[HSE] Ca₂MgAsClI₂ (space group Pm): conventional cell volume (7 atoms) = 262.4 Å³
[RPBE] MnFePt₆ (space group P4/mmm): conventional cell volume (8 atoms) = 123.0 Å³, volume per atom = 15.37 Å³
[GGA-PBEsol] LaLiCu₂Ni₂ (space group P3̄m1): cell volume V = 90.95 Å³, number of formula units Z = 1
[SevenNet-l3i5 (machine-learned potential)] KScO₂ (space group P6₃/mmc): cell volume (Z = 2) = 112.8 Å³, volume per atom = 14.10 Å³
[GGA-PBEsol] Na2CdSnSe4 (space group C2/m): unit cell volume = 379.8 Å³, number of atoms in the cell = 16
[r2SCAN+rVV10] ScNiCuZn (space group F4̄3m): volume of the conventional unit cell (16 atoms) = 219.7 Å³
[PET-MAD-S 1.6+D3(BJ) (machine-learned potential)] B5N4Sb (space group I-4): cell volume = 160.3 Å³, number of atoms in the cell = 20
[r²SCAN] ErNiRu (space group Imma): cell volume = 191.5 Å³, number of formula units Z = 4
[r2SCAN+rVV10] MgIn₃SnP₅ (space group P1): cell volume (Z = 1) = 252.1 Å³
[MACE-MPA-0 (machine-learned potential)] Hf2Co3Ge (space group P63/mmc): unit cell volume = 168.9 Å³, number of formula units Z = 2
[r2SCAN+D4] VO₂F·H₂O (space group Pc): unit cell volume (Z = 2) = 134.0 Å³
[PET-OMat-S (machine-learned potential)] K₃GaP₂ (space group C2/c): unit cell volume = 907.3 Å³, number of atoms in the cell = 24